Calculated properties

Compound, Space group, Theory, Result
Sn3Ge3N8, P-6, MACE-MPA-0 (machine-learned potential), unit-cell volume 205.8 Å³; number of formula units Z 1
Pt₃Si, "I4/mcm, no. 140", HSE12s, volume of the unit cell (Z = 4) 232.0 Å³; volume per atom 14.50 Å³
Ru2RhNiAl4, R-3m, PET-OMat-S (machine-learned potential), "unit-cell volume (hexagonal axes, 24 atoms) 315.0 Å³"
InRbCsBr₅, "Pmmm, no. 47", SevenNet-l3i5 (machine-learned potential), unit cell volume (Z = 1) 343.5 Å³; volume per atom 42.94 Å³
La₂KCl₇, "Cmmm, no. 65", r2SCAN+rVV10, unit cell volume 675.6 Å³; number of formula units Z 2
Al₃Ga₃P₂Sb₄, "P3m1, no. 156", LDA, unit cell volume 302.5 Å³; number of formula units Z 1
BiY₄SbS₃, "P6̄m2, no. 187", PET-OMat-S (machine-learned potential), unit cell volume (Z = 2) 508.5 Å³
SrCs₃Cl₅, "Cm, no. 8", PBEsol, conventional cell volume 638.5 Å³; number of atoms in the cell 18
PdTi₅, "P4/mmm, no. 123", PET-OMat-S (machine-learned potential), unit cell volume (6 atoms) 100.5 Å³
Nb₂GaScO₈, "P1̄, no. 2", r2SCAN, unit cell volume (24 atoms) 267.8 Å³; volume per atom 11.16 Å³
HgCuAgGeSe₄, "I4̄, no. 82", r2SCAN+rVV10, unit-cell volume (16 atoms) 390.4 Å³
RuCa₂O₅, "P1̄, no. 2", r2SCAN, unit cell volume 198.2 Å³; number of atoms in the cell 16